Calculations on In3Ga4Sb4As3 [R3m, #160] ((0001) in-plane biaxial strain of +3.6%, no out-of-plane cell relaxation) with HSE06 yield a theoretical energy gap of 0.00 eV. Calculations on Fe6SnGe [P4/mmm, #123] with MACE-MPA-0 (machine-learned potential) yield a shear modulus (VRH average) of 57.35 GPa, a VRH-averaged elastic modulus E of 152.8 GPa, a single-crystal elastic constant C11 of 192.4 GPa, a single-crystal elastic constant C12 of 129.5 GPa, a single-crystal elastic constant C13 of 138.5 GPa and a single-crystal elastic constant C33 of 173.5 GPa. Calculations on Ba3P4 [Fdd2, #43] (300 K) with r2SCAN+rVV10 yield an intragranular κ_lat along the a axis (grain size 100 nm) of 1.0 W/mK, a lattice thermal conductivity κL of an individual 100 nm crystallite along the b axis of 0.84 W/mK and an intragrain lattice thermal conductivity along c for a grain size of 100 nm of 1.1 W/mK. Calculations on NaLiPuBr6 [P-31c] with r2SCAN+rVV10 shifted to the HSE06 gap yield a theoretical absorption onset energy minus bandgap of 0.14 eV, an absorption threshold for vertical transitions at α = 10 μm⁻¹ of 2.93 eV, a direct absorption coefficient at 589 nm of 0.41 per μm and an ideal solar conversion efficiency of a 0.5 micron thick PV cell without phonon-assisted absorption of 18.4 %. With GAM, we obtain for SrO2 [Cmcm, #63] (-3% uniaxial strain parallel to [100]) a total (electronic + ionic) dielectric constant of 7.3. With M06-HF, we obtain for Pb2Mg2SSe3 [P4mm, #99] (pressurized to 6 GPa) a theoretical direct gap Eg,dir of 5.827 eV. Calculations on a RuAl (100) (Pm-3m)/CrN (100) (Fm-3m) junction with r2SCAN+rVV10 (remark: this method failed a lab check: work of separation) yield an ideal work of separation of 4.57 J/m^2. With PET-OMat-S (machine-learned potential), we obtain for In5As2Sb3 [Imm2] a volume of 33.7 Å³ per atom. Calculations on Ba10MgMn6O24F2 [P1, #1] with r2SCAN+U yield an occupation n_2p per F atom of 5.8 and a centroid of the occupied F 2p PDOS (E_VBM = 0) of -4.53 eV. Calculations on Ca2Cu2Ge3 [Cmcm, #63] with r2SCAN yield an optical reflectivity R at 450 nm of 48 %, an optical reflectivity R at 550 nm of 44 %, an optical reflectivity R at 633 nm of 39 % and an optical reflectivity R at 650 nm of 38 %. With r2SCAN, we obtain for F-terminated diamond (111) with a VNi3 overlayer an interfacial energy of -3.24 J/m^2. With HSE06, we obtain for AgAlSeSO8 [C2/m, #12] (C2/m ordered phase, 100% dissimilar pairs) a theoretical energy gap of 4.42 eV.